C₃H₃BrN₂O₃ (P2₁/m); HSE06+D3; volume of the conventional unit cell (Z = 2): 293.9 Å³
Li₂SiO₃ (Cmc2₁); vdW-DF-cx; conventional cell volume: 239.0 Å³; number of atoms in the cell: 24; volume per atom: 9.960 Å³
K₂Na₂STe (P4mm); PET-OMat-S (machine-learned potential); unit-cell volume (6 atoms): 186.8 Å³
K₄Ti₃S₁₄ (C2/c); r2SCANh; unit cell volume (84 atoms): 2034 Å³; volume per atom: 24.22 Å³